Simulation summary

K2C3O7 [C2, No. 5] | PBEsol | unit cell volume (24 atoms): 344.6 Å³
Cs2NaVCl6 [Fm-3m, No. 225] | r2SCAN+rVV10 | unit cell volume (40 atoms): 1077 Å³ | volume per atom: 26.92 Å³
CaCu2F9 [P321, No. 150] | r²SCAN | unit cell volume: 150.1 Å³ | number of atoms in the cell: 12
Cu20Fe2O13 [C2, No. 5] | r2SCAN+U | unit cell volume (Z = 4): 1862 Å³
La2PtSe [P6_3/mmc, No. 194] | PBEsol | unit cell volume (Z = 2): 221.3 Å³
InGaAl2N4 [P-42m, No. 111] | PBE | unit cell volume: 98.12 Å³ | number of formula units Z: 1 | volume per atom: 12.26 Å³
Mo8N5 [P-4m2, No. 115] | r²SCAN | unit cell volume: 150.1 Å³ | number of formula units Z: 1 | volume per atom: 11.55 Å³
Ba3La3Rh11 [P3m1] | PBE | unit cell volume (17 atoms): 359.9 Å³
SrB2C4 [Amm2] | r²SCAN | unit cell volume (Z = 2): 172.5 Å³ | volume per atom: 12.32 Å³
Ba12Sr3In [P4/mmm, No. 123] | r²SCAN | unit cell volume: 952.6 Å³ | number of formula units Z: 1
Mg2Pd2Al [Immm, No. 71] | PET-OMat-S (machine-learned potential) | unit cell volume (Z = 2): 177.3 Å³
Y4Mg3Ag [P4/mmm, No. 123] | r²SCAN | unit cell volume (Z = 1): 213.4 Å³ | volume per atom: 26.67 Å³